{"compound": "Fe7Ir", "space_group": "Im-3m", "method": "r²SCAN", "unit cell volume [Å³]": 195.7, "number of atoms in the cell": 16, "volume per atom [Å³]": 12.23}
{"compound": "Sn2NF4Cl", "space_group": "Pmmm, #47", "method": "PET-MAD-S 1.6 (machine-learned potential)", "unit cell volume (8 atoms) [Å³]": 160.1, "volume per atom [Å³]": 20.02}
{"compound": "ordered PbZr0.5Ti0.5O3", "space_group": "Fm-3m, #225", "method": "GGA-PBEsol", "unit cell volume [Å³]": 522.8, "number of atoms in the cell": 40, "volume per atom [Å³]": 13.07}
{"compound": "BaRuNiGe2", "space_group": "I-4m2, #119", "method": "LDA", "unit cell volume [Å³]": 195.1, "number of formula units Z": 2}
{"compound": "(S2Cl2)(POCl3)", "space_group": "P1, #1", "method": "PBE+D3", "unit cell volume (Z = 1) [Å³]": 253.4}
{"compound": "Ti2Nb3N5", "space_group": "R-3m", "method": "GGA-PBE", "unit cell volume (hexagonal axes, 30 atoms) [Å³]": 309.5}
{"compound": "IrCu2Al3", "space_group": "Fmm2, #42", "method": "GGA-PBEsol", "unit cell volume (24 atoms) [Å³]": 330.7}
{"compound": "CaF2-type chromium(IV) oxide", "method": "GGA-PBEsol", "unit cell volume (12 atoms) [Å³]": 100.9}
{"compound": "ThCu2", "space_group": "P6/mmm", "method": "GGA-PBEsol", "unit cell volume [Å³]": 55.75, "number of atoms in the cell": 3, "volume per atom [Å³]": 18.58}
{"compound": "GeCl3F3Si", "space_group": "C2/m, #12", "method": "rVV10", "unit cell volume [Å³]": 730.0, "number of atoms in the cell": 32, "volume per atom [Å³]": 22.81}
{"compound": "RbAuS2", "space_group": "P4/mbm, #127", "method": "GGA-PBEsol", "unit cell volume [Å³]": 208.3, "number of atoms in the cell": 8}
{"compound": "SrIn2H2", "space_group": "P-3m1, #164", "method": "LDA", "unit cell volume (Z = 1) [Å³]": 89.53}